Formula & Symmetry & Functional & Result \\
\hline
YNi2GaSi & P4/nmm & r²SCAN & first-neighbor distance r(Ni–Si) 2.25 angstrom; first-neighbor distance r(Ni–Ga) 2.42 angstrom; first-neighbor distance r(Y–Ni) 3.01 angstrom \\
BaAu2As4 & Fddd & r2SCAN+rVV10 & shortest As–As bond length 2.44 angstrom; first-neighbor distance r(Au–As) 2.46 angstrom; first-neighbor distance r(Ba–Au) 3.42 angstrom \\
Ca2NiCu4Ga3 & P-4m2 & r²SCAN & first-neighbor distance r(Cu–Ga) 2.43 angstrom; first-neighbor distance r(Ni–Cu) 2.43 angstrom; first-neighbor distance r(Ca–Cu) 3.07 angstrom \\
LiTl(CO3)2 & R-3 & r²SCAN & first-neighbor distance r(C–O) 1.29 angstrom; first-neighbor distance r(Li–O) 2.13 angstrom; first-neighbor distance r(Tl–O) 2.28 angstrom \\
HfTaMo & Amm2 & r²SCAN & shortest Mo–Mo bond length 2.61 angstrom; first-neighbor distance r(Ta–Mo) 2.65 angstrom; first-neighbor distance r(Hf–Ta) 3.11 angstrom; first-neighbor distance r(Hf–Mo) 3.12 angstrom \\
Li3Pb2NpSe6 & C2/m & r2SCAN+rVV10 & first-neighbor distance r(Li–Se) 2.76 angstrom; first-neighbor distance r(Np–Se) 2.81 angstrom; first-neighbor distance r(Pb–Se) 2.97 angstrom \\
Ni2O(PO4) & Pnma & r2SCAN+U & first-neighbor distance r(P–O) 1.49 angstrom; first-neighbor distance r(Ni–O) 1.92 angstrom \\
Tl2LaBiSe4 & P2/m & r2SCAN+rVV10 & first-neighbor distance r(Bi–Se) 2.96 angstrom; first-neighbor distance r(La–Se) 3.00 angstrom; first-neighbor distance r(Tl–Se) 3.27 angstrom \\
ZrRuPdAl & F-43m & r²SCAN & first-neighbor distance r(Ru–Al) 2.74 angstrom; first-neighbor distance r(Zr–Pd) 2.74 angstrom; first-neighbor distance r(Zr–Ru) 2.74 angstrom \\
VFe3Pt12 & P4/mmm & r²SCAN & first-neighbor distance r(Fe–Pt) 2.71 angstrom; shortest Pt–Pt bond length 2.74 angstrom; first-neighbor distance r(V–Pt) 2.74 angstrom \\
CsY(SeO3)2 & Pa-3 & r²SCAN & first-neighbor distance r(Se–O) 1.70 angstrom; first-neighbor distance r(Y–O) 2.26 angstrom; first-neighbor distance r(Cs–O) 3.26 angstrom \\
PrCuSn & P63/mmc & r²SCAN & first-neighbor distance r(Cu–Sn) 2.62 angstrom; first-neighbor distance r(Pr–Cu) 3.32 angstrom \\
Tl2Ce2USe6 & C2/m & r2SCAN+rVV10 & first-neighbor distance r(U–Se) 2.84 angstrom; first-neighbor distance r(Ce–Se) 2.96 angstrom; first-neighbor distance r(Tl–Se) 3.28 angstrom \\
Ba2SrFe2O6 & I4/mmm & r2SCAN+U & first-neighbor distance r(Fe–O) 1.91 angstrom; first-neighbor distance r(Sr–O) 2.59 angstrom; first-neighbor distance r(Ba–O) 2.74 angstrom \\
barium yttrium oxide & Cmcm & r²SCAN & first-neighbor distance r(Y–O) 2.21 angstrom; first-neighbor distance r(Ba–O) 2.60 angstrom \\
MnRh6Zn & P4/mmm & r²SCAN & first-neighbor distance r(Mn–Rh) 2.68 angstrom; shortest Rh–Rh bond length 2.68 angstrom; first-neighbor distance r(Rh–Zn) 2.69 angstrom \\
V3Cr2Al & P4/mmm & r²SCAN & first-neighbor distance r(V–Cr) 2.51 angstrom; first-neighbor distance r(V–Al) 2.68 angstrom \\
CrFe14Ge & Cmmm & r²SCAN & shortest Fe–Fe bond length 2.45 angstrom; first-neighbor distance r(Cr–Fe) 2.49 angstrom; first-neighbor distance r(Fe–Ge) 2.49 angstrom \\
MgNb4VO12 & P1 & r2SCAN+U & first-neighbor distance r(Nb–O) 1.80 angstrom; first-neighbor distance r(Mg–O) 1.98 angstrom; first-neighbor distance r(V–O) 2.05 angstrom \\
C3H3N3O2 & P21/c & r2SCAN+rVV10 & first-neighbor distance r(H–N) 1.05 angstrom; first-neighbor distance r(C–H) 1.08 angstrom; first-neighbor distance r(O–N) 1.23 angstrom; first-neighbor distance r(C–N) 1.31 angstrom \\
Au5AlSn & C2/c & r²SCAN & first-neighbor distance r(Au–Al) 2.58 angstrom; first-neighbor distance r(Au–Sn) 2.72 angstrom \\
Pd4Au4In & I4/mmm & r²SCAN & first-neighbor distance r(Pd–Au) 2.78 angstrom; first-neighbor distance r(Pd–In) 2.80 angstrom \\
Sr2AgGe2 & C2/m & r²SCAN & shortest Ge–Ge bond length 2.44 angstrom; first-neighbor distance r(Ag–Ge) 2.68 angstrom; first-neighbor distance r(Sr–Ge) 3.25 angstrom \\
Bi25O38 & P1 & r²SCAN & first-neighbor distance r(Bi–O) 2.06 angstrom \\